Calculated properties

When Ag2In5 in No. 139 is calculated with DFT-r2SCAN, the hyperbolic spectral bandwidth Δ(ħω) is 0.00 eV and the average imaginary part of the interband relative permittivity (800–2500 nm) is 79. We ran DFT-r2SCAN on SrMgZn3 in No. 131 and found that its hyperbolic spectral bandwidth Δ(ħω) is 0.00 eV and its average imaginary part of the interband relative permittivity (800–2500 nm) is 24.